First-principles data

formula	symmetry	theory	result
orthorhombic Ga2CuBa	Cmcm, #63	r2SCAN+rVV10	cell volume V 358.7 Å³; number of atoms in the cell 16
ZrSe2	R-3m	LDA	cell volume V (hexagonal axes, 18 atoms) 436.4 Å³
rhombohedral KBr2Cl	R-3m, #166	LDA	cell volume V (hexagonal axes) 496.0 Å³; number of atoms in the cell 12
monoclinic Fe6Ca2SrAs6	C2/m, #12	PBE	cell volume V 513.3 Å³; number of atoms in the cell 30
tetragonal WC	I41/amd, #141	r2SCAN	cell volume V 184.5 Å³; number of formula units Z 8
orthorhombic VHfAsP	Imm2, #44	PET-OMat-S (machine-learned potential)	cell volume V 133.7 Å³; number of atoms in the cell 8
cubic Be4SbO7	F-43m, #216	r2SCAN	cell volume V (Z = 4) 449.8 Å³
A7 Sb	-	PBEsol	cell volume V (hexagonal axes) 179.2 Å³; number of atoms in the cell 6
rhombohedral CoLaO3	R-3c, #167	PBEsol	cell volume V (hexagonal axes) 324.0 Å³; number of atoms in the cell 30
NaMgIrH4	P21/m	r2SCAN	cell volume V (Z = 2) 155.7 Å³
δ-MoN	P63mc, #186	PET-MAD-S 1.6 (machine-learned potential)	cell volume V (Z = 8) 160.9 Å³; volume per atom 10.06 Å³
tetragonal Pd8TeS	P-4, #81	r2SCAN	cell volume V 160.3 Å³; number of atoms in the cell 10
orthorhombic CON2S2	P212121, #19	r2SCAN+rVV10	cell volume V (24 atoms) 411.8 Å³; volume per atom 17.16 Å³
monoclinic Mo2OHCl5	Pm, #6	r2SCAN+rVV10	cell volume V 186.6 Å³; number of atoms in the cell 9
NiAgAs	F-43m	PET-OMat-S (machine-learned potential)	cell volume V 201.4 Å³; number of formula units Z 4
tetragonal SnSi3	P-4m2, #115	LDA	cell volume V 91.45 Å³; number of formula units Z 1
orthorhombic GaPdLa	Pnma, #62	r2SCAN	cell volume V 260.6 Å³; number of formula units Z 4
K2CoO3	C2/m	r2SCAN+rVV10	cell volume V 412.3 Å³; number of formula units Z 4
monoclinic Ag2Sb2O7	C2/m, #12	PBEsol	cell volume V 327.1 Å³; number of formula units Z 2; volume per atom 14.87 Å³
monoclinic SiWO5	C2/c, #15	SevenNet-0 (machine-learned potential)	cell volume V (Z = 4) 373.9 Å³
cubic Ga3AlP4	P-43m, #215	revPBE	cell volume V 172.6 Å³; number of formula units Z 1
monoclinic Ga2BaGe2O8	P21/c, #14	r2SCAN+rVV10	cell volume V (Z = 4) 803.4 Å³; volume per atom 15.45 Å³
orthorhombic OsCr2KO6	C2221, #20	r2SCAN	cell volume V (40 atoms) 584.8 Å³
monoclinic WMg2CuO6	P21/c, #14	r2SCAN+U	cell volume V (Z = 2) 211.4 Å³
rhombohedral Ga2In3PSb4	R3m, #160	r2SCAN	cell volume V (hexagonal axes) 927.4 Å³; number of formula units Z 3
W4S3Se5	P3m1	PET-MAD-S 1.6+D3(BJ) (machine-learned potential)	cell volume V 235.8 Å³; number of atoms in the cell 12
monoclinic WPbSrO5	C2/m, #12	r2SCAN	cell volume V (32 atoms) 548.8 Å³; volume per atom 17.15 Å³
AlRhH6	R-3m	PET-OMat-S (machine-learned potential)	cell volume V (hexagonal axes) 164.8 Å³; number of formula units Z 3
orthorhombic antiperovskite Ba3SiO	-	HSE06	cell volume V 616.0 Å³; number of formula units Z 4; volume per atom 30.80 Å³
rhombohedral Na2H3IO6	R3, #146	r2SCAN+rVV10	cell volume V (hexagonal axes, Z = 3) 370.4 Å³
Fe3Zn	Fm-3m	r2SCAN	cell volume V (16 atoms) 194.4 Å³
BeZn2OTe2	P63mc	LDA	cell volume V 238.6 Å³; number of atoms in the cell 12; volume per atom 19.88 Å³